Calculated properties

GaTeI (P21/c)
functional: r2SCAN+D4
enthalpy of formation: -0.5 eV atom⁻¹

LaMnO3 (R-3c)
functional: r2SCAN meta-GGA
theoretical density: 6.71 g/cm³
energy of cohesion: 6.14 eV atom⁻¹
DOS at E_F: 0.11 per eV per atom
lab value: density = 6.785 g/cm³ (trigonal R-3c, polycrystal, XRD Rietveld); LaMnO3 (perovskite, Pnma): cohesive energy = 6.084 eV per atom

Ca3Al2O6 (I4/mmm)
functional: r2SCAN meta-GGA
magnetic moment: 0.0 μB/atom

Th2NiC2 (No. 139)
functional: r2SCAN meta-GGA
theoretical density: 10.40 g/cm³
formation energy ΔE_cp relative to the most competing phases: -56 meV per atom
energy of cohesion: 6.82 eV atom⁻¹
DOS at E_F: 0.26 per eV per atom

TlCa2SbTe4 (No. 15)
functional: r2SCAN+rVV10
magnetic moment: 0.0 μB/atom

NiSi3P4 (No. 121)
functional: a learned potential, quasi-harmonic to first order, on a structure that the potential relaxed and DFT didn't
mean linear thermal expansivity at 300 K calculated with a machine-learned force field (MLFF): 3.9 10⁻⁶/K
linear thermal expansivity α averaged over 300–1000 K with a machine-learned force field: 5.1 10⁻⁶/K
thermodynamic Grüneisen parameter at 300 K computed with a machine-learned interatomic potential: 0.72
thermal pressure coefficient at 300 K from a machine-learning potential: 1.39 MPa/K
axial thermal expansivity along a at T = 300 K using a machine-learned force field: 4.0 10⁻⁶/K
MLIP-predicted axial thermal expansion coefficient α_b at 300 K: 4.0 10⁻⁶/K

MgGeN2 (R-3m)
functional: PET-MAD-S 1.6+D3(BJ) (machine-learned potential)
elastic modulus C44: 149.2 GPa
isotropic Poisson ratio (VRH): 0.198
isotropic aggregate V_P: 8.791 km s⁻¹
polycrystalline transverse sound velocity: 5.398 km s⁻¹
Θ_D (elastic): 845.5 K

RhF7 (Imm2)
functional: r2SCAN meta-GGA
largest local moment: 0.85 Bohr magnetons
saturation magnetisation μ_0M_s: 0.00 T
energy advantage of parallel spin alignment over the best alternative arrangement: -7 meV per magnetic atom